First-principles data

crystal & space group & case & theory & (001) out-of-plane strain [%] \\
\hline
Ga$_{4}$Ba$_{3}$Ge$_{2}$ & C2/m & ε$_{biax}$ = -0.75% in the (001) plane & r²SCAN & 0.353 \\
Al$_{4}$GaAs$_{2}$Sb$_{3}$ & I$\bar{4}$m2 & ε$_{biax}$ = -1.5% in the (001) plane & HSE06 & 1.381 \\